Formula; Symmetry; Functional; Remark; Result
Zn2HfO4; Imma, No. 74; GGA-PBEsol; -; "volume of the conventional unit cell 326.8 Å³; number of atoms in the cell 28; volume per atom 11.67 Å³"
MgCdS2; P3m1, No. 156; GGA-PBEsol; -; "volume of the conventional unit cell (4 atoms) 94.69 Å³; volume per atom 23.67 Å³"
RbLiZnS2; I-4m2; r2SCAN+rVV10; -; "cell volume 211.1 Å³; number of formula units Z 2"
Bi2MnSnS6; P21, No. 4; r2SCAN+rVV10; -; unit cell volume (40 atoms) 932.0 Å³
Sr2LuO3F; P4/nmm, No. 129; SevenNet-0+D3(BJ) (machine-learned potential); -; cell volume V (14 atoms) 229.3 Å³
Sn2S3Se; C2/m, No. 12; rev-vdW-DF2; doubtful: it relaxed to a cell whose proportions differ from the given one's by over 8%; "cell volume V 572.5 Å³; number of atoms in the cell 24"
Zn2SeTe; R3m, No. 160; GGA-PBEsol; -; "unit cell volume (hexagonal axes) 603.5 Å³; number of atoms in the cell 24"
Cu2Al2SeS3; C2, No. 5; r²SCAN; -; "unit cell volume (16 atoms) 305.8 Å³; volume per atom 19.11 Å³"
SnTaF6; Fm-3m, No. 225; r²SCAN; -; unit cell volume (32 atoms) 681.6 Å³
UPTe; I4/mmm, No. 139; SevenNet-l3i5 (machine-learned potential); -; "cell volume V 281.1 Å³; number of atoms in the cell 12; volume per atom 23.43 Å³"
BaSrZr2O6; I4/mmm; PET-OMat-S (machine-learned potential); -; "unit cell volume 297.4 Å³; number of formula units Z 2; volume per atom 14.87 Å³"
BaNb2O5; Cmmm, No. 65; r²SCAN; -; unit-cell volume (Z = 2) 205.6 Å³
BaSn2Bi; Cmcm; r2SCAN+rVV10; -; "unit-cell volume (Z = 4) 549.8 Å³; volume per atom 34.36 Å³"
HgSnBi2; Pmmn; r2SCAN+rVV10; -; "unit cell volume 232.5 Å³; number of formula units Z 2"
Mo2TiVO8; Pmmm; GGA-PBE; -; "conventional cell volume (Z = 1) 130.0 Å³; volume per atom 10.83 Å³"
Cs2CuBeF6; P21/m, No. 11; r²SCAN; -; conventional cell volume (Z = 2) 350.0 Å³
η-AuSn4; Ccce, No. 68; r²SCAN; -; "unit cell volume 510.7 Å³; number of formula units Z 4"
Ba2Bi3; Immm, No. 71; HSE; -; conventional cell volume (10 atoms) 389.5 Å³
MgZn4Se5; I-4, No. 82; HSE; -; "unit-cell volume 476.0 Å³; number of atoms in the cell 20; volume per atom 23.80 Å³"
CsAgPtTe2; P2/m, No. 10; r²SCAN; -; "unit-cell volume 335.2 Å³; number of formula units Z 2"
GeAsSe; C2/m, No. 12; r2SCAN+rVV10; -; unit cell volume (12 atoms) 298.7 Å³
IrCoCu2Al6; P3m1, No. 156; MACE-MPA-0 (machine-learned potential); -; "unit-cell volume 148.0 Å³; number of formula units Z 1"
CuPt-ordered Ga2AsP; R3m, No. 160; r2SCAN+rVV10; -; "cell volume V (hexagonal axes) 255.1 Å³; number of formula units Z 3"
C6H4F8N2O6; P-1, No. 2; HSE06+D3(BJ); -; volume of the unit cell (Z = 1) 296.7 Å³